Within HSE06+D3, Cu2ZnSiTe4 in I-4 is found to have a magnetic moment of 0.00 μB/formula unit.

Within r2SCAN, Pt6ZnGa8Ge3 in P-4m2 is found to have a magnetic moment per formula unit of 0.00 μB.

Within HSE06, V2SnS4Se2 in P3m1 (remark: another spin order may be lower) is found to have a total spin moment of 2.65 μB/formula unit.

Within TASK, BaSrScFeO₆ in F4̄3m (remark: not the ground state) is found to have a total spin moment of 3.0 μB per formula unit.

Ca2PtH5 in Cmmm was studied in r2SCAN, where its total spin moment per formula unit equals 0.00 μB.

Within r²SCAN+U, AgMgMnCl6 in P-31c is found to have a total spin moment of 4.00 μB per formula unit.

Co4PtNi in P6/mmm was studied in LDA, where its magnetic moment equals 7.76 μB per formula unit.

SrAlO₂F in P6₃/mmc was studied in r2SCAN, where its net moment equals 0.00 μB/formula unit.

Within HSE06, CsTmSiS₄ in P2₁2₁2₁ (remark: 4f moments left out) is found to have a magnetic moment of 0.00 μB per formula unit.

PtGeS in Pmn21 was studied in r²SCAN+rVV10, where its magnetic moment per formula unit equals 0.00 μB.

Mn₂MoO₆ in P4₂/mnm was studied in r²SCAN+U, where its magnetic moment equals 0.00 μB per formula unit.

Within r2SCAN, Mn₃SiN in I4/mcm is found to have a magnetic moment per formula unit of 2.14 μB.

Within r2SCAN, Hf2TiAuN in P4/mmm is found to have a total spin moment per formula unit of 0.00 μB.

Within PBEsol, Ta₃Os₂RuFe₃Zn₃ in Imm2 (remark: another spin order may be lower) is found to have a magnetic moment of 2.21 μB per formula unit.

Within r2SCAN, Mn₅Al in P4/mmm is found to have a magnetic moment per formula unit of 0.00 μB.

Within r2SCAN, (ClO₂F)₂(Cl₂)(ClF₃)₂ in P1̄ is found to have a total magnetic moment of 0.00 μB per formula unit.

Within r²SCAN+D4, PtIBr in P2₁/c is found to have a total spin moment of 0.00 μB/formula unit.

Ni8Zn in I4/mmm was studied in r2SCAN, where its total magnetic moment equals 4.71 μB/formula unit.

Within r2SCAN, MgIn2S4 in Pnma is found to have a total spin moment of 0.00 μB per formula unit.

Within PBEsol, GdCuAl in P6₃/mmc (remark: another spin order may be lower) is found to have a total spin moment of 7.32 μB/formula unit.

Within r2SCAN, copper(I) arsenide in Pm3̄m is found to have a net magnetic moment of 0.00 μB/formula unit.

Within r2SCAN, VNi₂Pt₅ in Pbam is found to have a magnetic moment of 0.81 μB per formula unit.

α-GeTe in R3m was studied in r²SCAN+rVV10, where its total magnetic moment per formula unit equals 0.00 μB.

Pd₂InF₇ in P1̄ was studied in r2SCAN (remark: the magnetic order is undecided), where its magnetic moment equals 0.5 μB/formula unit.